Calculated properties

Rb2Ge2S5 [C2/c]; r2SCAN+rVV10; net magnetic moment per formula unit: 0.00 μB
Sn2MnO4 [Fmmm]; PBE; magnetic moment: 0.00 μB per formula unit
YHfRu2 [P4/mmm]; r2SCAN; total spin moment: 0.00 μB per formula unit
calcium metavanadate (CaV2O6) [Pbcn]; r2SCAN+rVV10; total magnetic moment: 0.00 μB/formula unit
Pb(AsF6)F3 [P-1]; optB86b-vdW; net magnetic moment: 0.00 μB per formula unit
NbGaGe [Cmcm]; r2SCAN; total magnetic moment per formula unit: 0.00 μB
Ag2MgGeTe4 [Pmn21]; r2SCAN; total magnetic moment: 0.00 μB per formula unit
Zn2AsI [I-42d]; HSE06; total magnetic moment per formula unit: 0.00 μB
iron platinum (FePt) [Fddd]; PBEsol+SOC (remark: another spin order may be lower); total magnetic moment per formula unit: 3.24 μB
Fe3Ir4Ni2Si3 [P-3m1]; PBE (remark: another spin order may be lower); net moment: 10.55 μB per formula unit
MgMnSe2 [I41/amd]; HSE06; total spin moment per formula unit: 0.00 μB
AgMnOS [P4/nmm]; r2SCAN; total magnetic moment: 0.00 μB per formula unit
Cs2AgAl3Te6 [C2/c]; r2SCAN; net magnetic moment: 0.00 μB/formula unit
Ta4MoFe [P4/mmm]; r2SCAN; net magnetic moment per formula unit: 0.00 μB
KCu2PSe4 [P213]; r2SCAN+rVV10; magnetic moment per formula unit: 0.00 μB
K4MnGa3O8(OH)4 [P-4]; r2SCAN; magnetic moment per formula unit: 0.00 μB
Hf2CN [Fd-3m]; r2SCAN; magnetic moment: 0.00 μB/formula unit
FeRhAg [P4/nmm]; r2SCAN (remark: not the ground state); total spin moment: 3.41 μB per formula unit
CrMn2GeN [I4/mcm]; r2SCAN; net magnetic moment per formula unit: 0.00 μB
Al4SiC4 [Pnma]; r2SCAN; net magnetic moment: 0.00 μB/formula unit
NpRu2Ge2 [I4/mmm]; PBEsol (remark: other calculations of this phase find no net moment); magnetic moment: 3.6 μB per formula unit
bismuth iron oxide (BiFeO3) [R3m]; revTPSS; net moment: 0.00 μB per formula unit
La2Ag2Zn [P4/mbm]; r2SCAN; net moment per formula unit: 0.00 μB
BaZn2O3 [Immm]; r2SCAN+rVV10; magnetic moment: 0.00 μB per formula unit